Task: estimate the r2SCAN+U+rVV10 result for monoclinic RhCu$_5$Br$_{12}$ in C2/m.
Answer: nearest neighbours (Cu–Br) 2.44 Å and nearest neighbours (Rh–Br) 2.48 Å

Q: What does DFT-r2SCAN give for orthorhombic Fe$_2$MnCr$_5$Nb$_4$ in Amm2?
A: The nearest neighbours (Fe–Fe) is 2.38 Å, the nearest neighbours (Cr–Cr) is 2.41 Å, the nearest neighbours (Cr–Fe) is 2.42 Å, the nearest neighbours (Cr–Mn) is 2.45 Å, the nearest neighbours (Nb–Fe) is 2.83 Å and the nearest neighbours (Nb–Cr) is 2.84 Å.

Q: What does DFT-r2SCAN give for tetragonal AlAgV in P4/nmm?
A: The nearest neighbours (V–V) is 2.47 Å, the nearest neighbours (V–Al) is 2.68 Å and the nearest neighbours (Ag–Al) is 2.71 Å.

Task: estimate the r2SCAN+rVV10 result for tetragonal RuLa$_3$Te$_2$ in I4/mmm.
Answer: nearest neighbours (La–Ru) 2.60 Å and nearest neighbours (La–Te) 3.26 Å

Task: estimate the DFT-r2SCAN result for rhombohedral Zn$_{16}$IrSc$_2$ in R3m.
Answer: nearest neighbours (Zn–Zn) 2.49 Å, nearest neighbours (Ir–Zn) 2.62 Å, nearest neighbours (Sc–Ir) 2.79 Å and nearest neighbours (Sc–Zn) 3.00 Å

Task: estimate the DFT-r2SCAN result for monoclinic Cu$_3$Pt$_3$Pd$_2$ in C2/m.
Answer: nearest neighbours (Pt–Cu) 2.67 Å, nearest neighbours (Pt–Pt) 2.67 Å and nearest neighbours (Pd–Pd) 2.69 Å

Q: What does r2SCAN+U give for monoclinic TiFeF$_6$ in C2?
A: The nearest neighbours (Ti–F) is 1.86 Å and the nearest neighbours (Fe–F) is 2.02 Å.

Task: estimate the r2SCAN+rVV10 result for monoclinic Ag$_2$CeTl$_2$Te$_4$ in C2/m.
Answer: nearest neighbours (Ag–Te) 2.81 Å, nearest neighbours (Ce–Te) 3.09 Å and nearest neighbours (Tl–Te) 3.39 Å

Q: What does DFT-r2SCAN give for tetragonal SnAuCu$_2$Se$_4$ in I$\bar{4}$2m?
A: The nearest neighbours (Cu–Se) is 2.40 Å, the nearest neighbours (Au–Se) is 2.57 Å and the nearest neighbours (Sn–Se) is 2.59 Å.

Task: estimate the DFT-r2SCAN result for monoclinic Cu$_2$Ba$_2$O$_3$ in C2/m.
Answer: nearest neighbours (Cu–O) 1.76 Å and nearest neighbours (Ba–O) 2.55 Å

Task: estimate the DFT-r2SCAN result for triclinic Ba$_2$HF$_{10}$P in P$\bar{1}$.
Answer: nearest neighbours (H–F) 1.14 Å, nearest neighbours (P–F) 1.61 Å and nearest neighbours (Ba–F) 2.53 Å

Task: estimate the DFT-r2SCAN result for orthorhombic ordered Hf$_{0.625}$Zr$_{0.375}$ in Pmm2.
Answer: nearest neighbours (Hf–Hf) 3.13 Å, nearest neighbours (Hf–Zr) 3.15 Å and nearest neighbours (Zr–Zr) 3.16 Å

Task: estimate the r2SCAN+rVV10 result for trigonal BiCaCsCl$_6$ in P312.
Answer: nearest neighbours (Bi–Cl) 2.72 Å, nearest neighbours (Ca–Cl) 2.73 Å and nearest neighbours (Cs–Cl) 3.43 Å

Task: estimate the r2SCAN+rVV10 result for triclinic AgSbP$_2$S$_6$ in P$\bar{1}$.
Answer: nearest neighbours (P–S) 1.98 Å, nearest neighbours (Ag–S) 2.52 Å and nearest neighbours (Sb–S) 2.61 Å

Task: estimate the r2SCAN+U result for rhombohedral V$_3$ScK$_2$F$_{12}$ in R$\bar{3}$m.
Answer: nearest neighbours (Sc–F) 2.00 Å, nearest neighbours (V–F) 2.00 Å and nearest neighbours (K–F) 2.91 Å

Q: What does DFT-r2SCAN give for Hf3Al3N in Fd-3m?
A: The nearest neighbours (Hf–N) is 2.26 Å and the nearest neighbours (Al–Al) is 2.64 Å.